With WC, we obtain for Sr2OBr2 (Cmmm) a unit cell volume (10 atoms) of 253.7 Å³.
Calculations on NaSn2BS6 (#122) with r²SCAN yield a unit cell volume of 971.6 Å³ and a number of formula units Z of 4.
With r2SCAN+U, we obtain for CdMoF6 (#148) a conventional cell volume (hexagonal axes) of 354.2 Å³ and a number of formula units Z of 3.
Calculations on PbSnZr2O6 (P4/mmm) with PBE yield a conventional cell volume of 146.1 Å³ and a number of atoms in the cell of 10.
Calculations on Rb3TeH (#221) with PET-OMat-S+D3(BJ) (machine-learned potential) yield a volume of the unit cell of 170.7 Å³ and a number of formula units Z of 1.
With r2SCAN+D3(BJ)-ATM, we obtain for LaAlGa2O6 (#148) a unit cell volume (hexagonal axes) of 370.4 Å³ and a number of formula units Z of 3.
Calculations on SrCu2SiSe4 (#23) with r²SCAN yield a volume of the unit cell of 377.1 Å³ and a number of formula units Z of 2.
Calculations on Mn2Pd3Au4 (#12) with r²SCAN yield a unit cell volume of 288.9 Å³, a number of atoms in the cell of 18 and a volume per atom of 16.05 Å³.
With r²SCAN, we obtain for YBiBr6 (#149) a unit cell volume of 302.2 Å³ and a number of atoms in the cell of 8.
With rVV10, we obtain for ordered W0.25Mo0.75Te2 (#25) a unit cell volume of 319.2 Å³, a number of atoms in the cell of 12 and a volume per atom of 26.60 Å³.
With PBEsol, we obtain for HgIn4Sb4S (#160) a unit cell volume (hexagonal axes) of 989.1 Å³, a number of atoms in the cell of 30 and a volume per atom of 32.97 Å³.
With PBEsol, we obtain for HgSn3TeSe3 (#38) a cell volume (Z = 2) of 425.0 Å³.